When hexagonal intermetallic Hf3Rh2In3 [#189] is calculated with PBEsol with spin–orbit coupling, the superconducting T_c for a Coulomb pseudopotential of 0.10 is 0.19 K and the superconducting T_c for a Coulomb pseudopotential of 0.16 is 0.00 K.
When hexagonal tantalum aluminum carbide Ta5Al3C [#193] is calculated with PBEsol with spin–orbit coupling, the superconducting T_c for a Coulomb pseudopotential of 0.10 is 0.29 K and the superconducting T_c for a Coulomb pseudopotential of 0.16 is 0.00 K.